compound  symmetry  case  theory  remark  result
Ba2Ca2OP2  #139  conduction electrons  r2SCAN + SOC  The undoped crystal's own electrons and holes change the coefficient by 10 μV/K or more up to 10¹⁸ per cm³ at 900 K, and the second set's often at heavier doping and lower temperature too. Those values hang on the gap, and on giving electrons and holes the same relaxation time. r2SCAN usually makes a gap too narrow. HSE06 gives these bands a gap of 1.09 eV  thermopower at 600 K for a doping level of 1e+18 cm⁻³ -455 μV K⁻¹; thermopower at 600 K for a doping level of 1e+19 cm⁻³ -263 μV K⁻¹; thermopower at 600 K for a doping level of 1e+20 cm⁻³ -106 μV K⁻¹
KLi4NbO5  #2  Vac_K defect, in the growth that favours it most  r2SCAN with HSE06 band edges  further charges may be stable  formation energy at the VBM for charge state 0 1.30 eV; formation energy at the VBM for charge state -1 2.50 eV
Y0.7Zr0.3O1.65/GaN stack  -  -  r2SCAN meta-GGA  a learned potential made the glass  density of the insulating layer 5.085 g cm⁻³; ε_∞ of the gate dielectric 3.978
FePdSbO6  P-31c  121Sb Mössbauer spectrum  r2SCAN meta-GGA  -  isomer shift at Sb nuclei (InSb standard) 7.25 mm/s; nuclear quadrupole coupling constant of antimony -2.35 mm/s; electric field gradient V_zz at Sb 5.37 ×10²¹ V/m²; EFG asymmetry (Sb) 0.00
Zr3NbFe8  R3m  -  r2SCAN meta-GGA  -  logarithmic volume derivative of the magnetic moment 1.23; bulk modulus under hydrostatic loading 144 GPa
Co7Fe  #123  -  r2SCAN meta-GGA  -  shortest Co–Co distance 2.47 angstrom; shortest Fe–Co distance 2.49 angstrom
NNb3P3Ta  #8  -  r2SCAN meta-GGA  -  average nearest-neighbor distance around P (CN = 6) 2.514 angstrom; average nearest-neighbor distance around N (CN = 6) 2.345 angstrom
La2Zr2O5Te2  I4/mmm  -  MS0  -  CBM effective mass 0.80 m0
Ca2MoO6Ta  #11  -  r2SCAN+U  -  B_0 172 GPa
HfO10VZr3  #160  -  r2SCAN meta-GGA  -  density of states N(E) averaged over approximately E_F ± 0.4 eV 0.153 states/eV per atom; spin polarization P close to the Fermi level 99.87 %; maximum site-projected spin moment 1.131 μB
BiCrO8P2  #164  -  r2SCAN+U  has imaginary modes  maximum imaginary frequency in the phonon spectrum (given as negative) -98 1/cm; highest lattice vibrational frequency 1195 1/cm; highest LO phonon frequency at Γ 1152 1/cm
Cl4I4Pb3Sn  #1  -  r2SCAN+rVV10  -  CBM effective mass 0.43 m0
Al3InP4  #160  Vac_Al^{×} defect (site 1 of 3), 32-atom cell  HISS  doubtful: the moment doesn't fit the electron count, so bands are partly filled on this k-mesh  computed largest energy gap near the Fermi level 0.769 eV; computed energy separation between the highest filled and lowest empty states 0.000 eV; cell spin magnetic moment 2 μB; maximum site-projected spin moment 0.440 μB
Ba2Bi4In2Sr  #12  -  r2SCAN+rVV10  -  Sr NQCC (absolute value) 14.1 MHz; highest NQR transition frequency for Sr 2.16 MHz; electric field gradient V_zz at In 7.84 ×10²¹ V/m²; EFG asymmetry (In) 0.81; In NQCC (absolute value) 146 MHz; highest NQR transition frequency for In 23.0 MHz
C4H4O2  #2  -  HSE06 hybrid DFT  -  computed minimum direct energy gap 5.29 eV; computed SOC-corrected band gap 5.15 eV
FePdPtRh  #119  -  r2SCAN meta-GGA  -  saturation magnetisation μ_0M_s 1.06 T; spin polarization P at the Fermi energy -29 %
S2Sr  #15  -  r2SCAN+rVV10  -  hole effective mass along the a axis 0.68 m0; hole effective mass along [010] 1.6 m0; hole effective mass perpendicular to the ab plane 6.7 m0
N3Na(11-20)  #166  top layer N3Na, then N3Na  r2SCAN meta-GGA  -  outward displacement of the outermost N atoms relative to the slab centre -0.05 angstrom; outward displacement of the outermost Na atoms relative to the slab centre -0.20 angstrom
Mg2GeSi  Amm2  -  r2SCAN meta-GGA  -  formation enthalpy -0.04 eV atom⁻¹
C4H12N2O10P2V2  #14  -  r2SCAN+U+rVV10  -  V NQCC (absolute value) 7.86 MHz; highest NQR transition frequency for V 1.64 MHz; electric field gradient V_zz at P 0.80 ×10²¹ V/m²; EFG asymmetry (P) 0.91
amorphous Al2SiO5  -  Nb_Al defect, mean over sites  HSE06 hybrid DFT  this method missed its lab check; a learned potential made the glass; HSE06 spreads holes too much in silica; only 3 of 6 sites gave a value; often inside a band  vertical level position in the gap measured from E_V, charge change 0 to -1 6.42 eV; vertical charge transition level below the CBM, charge 0 to -1 -0.68 eV
Ni2PdSn  #123  -  DFT (PBEsol)  doubtful: the average over energy may be far from the value at the Fermi level itself, and can even change the other way  density of states N(E) averaged over approximately E_F ± 0.4 eV 0.751 states/eV per atom
orthorhombic Bi4O12Ti3  #41  -  Meep, on r2SCAN with the gap of HSE06  -  extinction ratio of the wire grid at 248 nm 14.6 dB; optical transmission through the wire-grid polarizer (WGP) at 248 nm 45 %
amorphous La50Sr50 oxide  -  -  r2SCAN+rVV10  a learned potential made the glass; this method failed its lab check; its conductivities tend to be low  harmonic (Allen-Feldman) thermal conductivity at 100 K 0.435 W/m-K; harmonic (Allen-Feldman) thermal conductivity at 150 K 0.545 W/m-K; harmonic (Allen-Feldman) thermal conductivity at 200 K 0.609 W/m-K; harmonic (Allen-Feldman) thermal conductivity at 250 K 0.647 W/m-K; harmonic (Allen-Feldman) thermal conductivity at 400 K 0.699 W/m-K; harmonic (Allen-Feldman) thermal conductivity at 500 K 0.713 W/m-K